DFT results

According to r2SCAN, InAl$_2$N$_3$ [#9] has a volume of the conventional unit cell (24 atoms) of 285.8 Å³ and a volume per atom of 11.91 Å³.
At the r²SCAN+U level, La$_2$MnGeO$_6$ [#225] shows a volume of the unit cell of 485.2 Å³ and a number of atoms in the cell of 40.